When Fe2VSe4 (C2/m) is calculated with r2SCAN, the electron occupation of the 3d subshell per iron atom is 6.4, the centroid of the occupied Fe 3d PDOS (E_F = 0) is -3.77 eV, the electron occupation of the 3d subshell per vanadium atom is 3.8, the centroid of the occupied V 3d PDOS (E_F = 0) is -1.89 eV, the electron occupation of the 4p subshell per selenium atom is 4.6 and the centroid of the occupied Se 4p PDOS (E_F = 0) is -3.48 eV.
When tetragonal KBaSr4Ti4V2N12 (No. 99) is calculated with r2SCAN, the total magnetic moment per atom is 0.00 Bohr magnetons per atom.
We ran r2SCAN on monoclinic Sr6CuRu2O12 (No. 12) and found that its energy above the hull (EAH) is 0.0 meV/atom, its energy of cohesion is 5.25 eV per atom and its calculated density is 5.64 g/cc.
We ran HSE06 on trigonal Am2O2S (No. 164) and found that its computed VBM–CBM gap is 1.59 eV.
When an atomically thin sheet of monoclinic HfS2Cl2 (No. 12) (1-layer-thick film) is calculated with HSE06+D3, the cleavage energy E_cl is 0.18 J/m2.
When triclinic C8H18N10S2 (No. 2) is calculated with r²SCAN+rVV10, the Pugh's ratio B/G is 2.97, the longitudinal sound velocity v_L is 3.98 km/s, the transverse wave speed c_T is 1.92 km/s, the average sound speed v_avg is 2.16 km/s, the Debye temperature T_D is 309 K and the minimum phonon thermal conductivity is 1.0 W/m·K.
When Rb2Ce3O6 (C2/m) is calculated with self-consistent phonons (a learned potential corrected by r²SCAN, on DFT's structure as the potential relaxed it when warm), the vibrational free energy F_vib at T = 300 K (SCPH, r²SCAN-corrected ML potential) is -6.8 meV/atom, the volume at 300 K from SCPH with an r2SCAN-corrected machine-learned potential is 20.75 A^3/atom and the SCPH anharmonicity parameter σ at T = 300 K with an interatomic potential corrected to the r2SCAN level is 0.245.
We ran r²SCAN+rVV10 on Ca6PdBi2 (P-62m) and found that its avg. Bader charge (Ca) is 1.28 e, its avg. Bader charge (Pd) is -3.23 e and its avg. Bader charge (Bi) is -2.23 e.